Simulation summary

With r²SCAN+rVV10, we obtain for smithsonite (ZnCO3) (space group R-3c) a unit cell volume (hexagonal axes, 30 atoms) of 276.9 Å³. With r²SCAN, we obtain for L10 PdZn a unit cell volume (Z = 1) of 27.98 Å³. Calculations on rhombohedral TaCoAl10 (space group R-3) with PBEsol yield a unit cell volume (hexagonal axes, Z = 3) of 547.3 Å³. With PET-OMAD-S (machine-learned potential), we obtain for TaNbAl6 (space group Cmmm) a unit cell volume of 249.8 Å³, a number of formula units Z of 2 and a volume per atom of 15.61 Å³. Calculations on Ba2In (space group P-62m) with PET-OMAD-S (machine-learned potential) yield a unit cell volume of 391.8 Å³, a number of formula units Z of 3 and a volume per atom of 43.53 Å³. With r²SCAN+U, we obtain for rhombohedral BaNi(SeO3)2 (space group R-3) a unit cell volume (hexagonal axes, 30 atoms) of 441.6 Å³. Calculations on monoclinic Au2GeS3 (space group Cc) with MACE-MPA-0 (machine-learned potential) yield a unit cell volume (Z = 4) of 585.9 Å³. With PBEsol, we obtain for monoclinic CuAl3 (space group P2/c) a unit cell volume of 117.8 Å³, a number of atoms in the cell of 8 and a volume per atom of 14.73 Å³. Calculations on Zn3InGaO6 (space group R3m) with PBE yield a unit cell volume (hexagonal axes, Z = 3) of 418.7 Å³ and a volume per atom of 12.69 Å³. Calculations on tetragonal Ba4InP4 (space group P42/nmc) with r²SCAN+rVV10 yield a unit cell volume (18 atoms) of 590.4 Å³. Calculations on Cs2HfCl4Br2 (space group C2/m) with vdW-DF3-opt1 yield a unit cell volume (Z = 2) of 550.1 Å³. Calculations on hexagonal ZnS (space group P63mc) with PET-OMAD-S (machine-learned potential) yield a unit cell volume of 615.2 Å³, a number of atoms in the cell of 32 and a volume per atom of 19.22 Å³. Calculations on trigonal Hf2Ta3MoC6 (space group P-3m1) with MS1 yield a unit cell volume (12 atoms) of 135.6 Å³ and a volume per atom of 11.30 Å³. With PET-OMat-S (machine-learned potential), we obtain for trigonal LaAuZnAs2 (space group P3m1) a unit cell volume of 116.2 Å³ and a number of formula units Z of 1. Calculations on InGe3O6H3 (space group R3m) with r²SCAN yield a unit cell volume (hexagonal axes, Z = 3) of 556.4 Å³. Calculations on SrRh (space group Pnma) with r²SCAN yield a unit cell volume (8 atoms) of 219.3 Å³. Calculations on tetragonal LaAuAsF (space group P4/nmm) with r²SCAN yield a unit cell volume (8 atoms) of 151.9 Å³. Calculations on monoclinic Sr2BeReN4 (space group P21/m) with r²SCAN yield a unit cell volume of 234.1 Å³ and a number of formula units Z of 2. Calculations on monoclinic InBr3 (space group C2/m) with HSEsol yield a unit cell volume (Z = 4) of 525.1 Å³. With PET-OMat-S (machine-learned potential), we obtain for VCu (space group P4/mmm) a unit cell volume (2 atoms) of 25.24 Å³ and a volume per atom of 12.62 Å³. With SevenNet-0 (machine-learned potential), we obtain for cubic Cd2SeS (space group F-43m) a unit cell volume (64 atoms) of 1798 Å³. Calculations on beta-CuI (space group P63mc) with PBE+D3(BJ) yield a unit cell volume of 106.5 Å³ and a number of formula units Z of 2. With HSE06, we obtain for BaSrPt2Ga2Sn4 (space group Amm2) a unit cell volume of 493.7 Å³ and a number of formula units Z of 2. Calculations on MoIrSi (space group Pnma) with r²SCAN yield a unit cell volume (12 atoms) of 170.0 Å³. With rMS-RPBEl, we obtain for tetragonal Zn5S3Se2 (space group I-4m2) a unit cell volume of 427.3 Å³ and a number of atoms in the cell of 20. Calculations on tetragonal Hf3Mn (space group P4/mmm) with PET-OMat-S (machine-learned potential) yield a unit cell volume (4 atoms) of 75.83 Å³. Calculations on monoclinic SrCaCd4Sb4 (space group C2/m) with PBEsol yield a unit cell volume (20 atoms) of 576.4 Å³. With LDA, we obtain for cubic ZrRu2Ge (space group Fm-3m) a unit cell volume of 236.4 Å³ and a number of formula units Z of 4. Calculations on rhombohedral In2Al5P3Sb4 (space group R3m) with r²SCAN yield a unit cell volume (hexagonal axes) of 1132 Å³ and a number of formula units Z of 3. Calculations on rhombohedral Zr2WB4N (space group R-3m) with r²SCAN yield a unit cell volume (hexagonal axes) of 241.4 Å³, a number of atoms in the cell of 24 and a volume per atom of 10.06 Å³. Calculations on rock-salt InP (space group Fm-3m) with PBEsol yield a unit cell volume of 162.6 Å³ and a number of atoms in the cell of 8. With r²SCAN+D3(BJ), we obtain for tetragonal Cs3ReO4 (space group I-42m) a unit cell volume (16 atoms) of 376.7 Å³.